Task: estimate the WC result for Fe6InSi (R-3m).
Answer: unit cell volume (hexagonal axes) 286.7 Å³ and number of atoms in the cell 24

Task: estimate the EAM (force field) result for tetragonal FePt$_{6}$Au (P4/mmm, no. 123).
Answer: unit cell volume 117.6 Å³ and number of formula units Z 1

Q: What does revPBE give for perovskite GdMnO$_{3}$?
A: The cell volume is 243.2 Å³ and the number of formula units Z is 4.

Task: estimate the r²SCAN+rVV10 result for rhombohedral Bi$_{2}$SnSe$_{4}$ (R$\bar{3}$m, no. 166).
Answer: unit cell volume (hexagonal axes, 21 atoms) 598.9 Å³

Q: What does GGA-PBEsol give for orthorhombic SbPS$_{4}$ (C222$_{1}$, no. 20)?
A: The unit-cell volume is 603.4 Å³, the number of formula units Z is 4 and the volume per atom is 25.14 Å³.

Task: estimate the SevenNet-l3i5 (machine-learned potential) result for hexagonal Ti$_{3}$Co$_{3}$Ge$_{2}$Si (P$\bar{6}$, no. 174).
Answer: unit cell volume 121.4 Å³ and number of atoms in the cell 9

Q: What does GGA-PBEsol give for trigonal Ta$_{2}$W$_{3}$Mo$_{4}$ (P$\bar{3}$m1, no. 164)?
A: The unit cell volume is 142.9 Å³ and the number of atoms in the cell is 9.

Q: What does r²SCAN give for hexagonal Co2Ge (P63/mmc)?
A: The cell volume is 69.06 Å³, the number of atoms in the cell is 6 and the volume per atom is 11.51 Å³.